DFT results

SrMg3In9 (space group C2/m)
functional: r²SCAN
permittivity at 633 nm (ε1): -26
permittivity at 633 nm (ε2): 26

Ga8Rh3Y3 (space group Immm, no. 71)
functional: r²SCAN
permittivity at 633 nm (ε1): 1.8
permittivity at 633 nm (ε2): 21

Bi3CuZr5 (space group P6_3/mcm, no. 193)
functional: r²SCAN
permittivity at 633 nm (ε1): 4.2
permittivity at 633 nm (ε2): 19

AgPt3Sc4 (space group R-3m, no. 166)
functional: r²SCAN
permittivity at 633 nm (ε1): -5.4
permittivity at 633 nm (ε2): 6.9

PdSr2 (space group Pnma, no. 62)
functional: r²SCAN
permittivity at 633 nm (ε1): -6.1
permittivity at 633 nm (ε2): 8.4

Ir5Ti4Zr (space group P4/mmm, no. 123)
functional: r²SCAN
permittivity at 633 nm (ε1): 17
permittivity at 633 nm (ε2): 27

In5RhLa3 (space group P-62m, no. 189)
functional: r²SCAN
permittivity at 633 nm (ε1): 0.29
permittivity at 633 nm (ε2): 23

Pd12Sc3Sb (space group P4/mmm, no. 123)
functional: r²SCAN
permittivity at 633 nm (ε1): 12
permittivity at 633 nm (ε2): 25

CsCl-type ErSb
functional: r²SCAN+rVV10
permittivity at 633 nm (ε1): 4.1
permittivity at 633 nm (ε2): 5.4

Pd6As (space group P4/mmm, no. 123)
functional: r²SCAN
permittivity at 633 nm (ε1): -6.0
permittivity at 633 nm (ε2): 18

Ca2Ni3RhSb4 (space group P-4m2)
functional: r²SCAN
permittivity at 633 nm (ε1): -3.2
permittivity at 633 nm (ε2): 11

AlV12As3 (space group Pmmm, no. 47)
functional: r²SCAN
permittivity at 633 nm (ε1): 2.0
permittivity at 633 nm (ε2): 35

Ni2Zr2Ge (space group P4/mbm, no. 127)
functional: r²SCAN
permittivity at 633 nm (ε1): 3.0
permittivity at 633 nm (ε2): 23

Ga2Au3Ag (space group C2/c, no. 15)
functional: r²SCAN
permittivity at 633 nm (ε1): -19
permittivity at 633 nm (ε2): 25

Ru3Ta2Mg (space group P4/mmm, no. 123)
functional: r²SCAN
permittivity at 633 nm (ε1): 16
permittivity at 633 nm (ε2): 26

HfNiRhSn (space group F-43m)
functional: r²SCAN
permittivity at 633 nm (ε1): 13
permittivity at 633 nm (ε2): 15